VP$_{2}$O$_{7}$ in P2$_{1}$/c, monoclinic; r2SCAN+U; theoretical minimum direct band gap: 1.01 eV
Sc$_{2}$O$_{2}$Se in P-3m1, trigonal; r2SCAN+rVV10; theoretical minimum direct band gap: 2.41 eV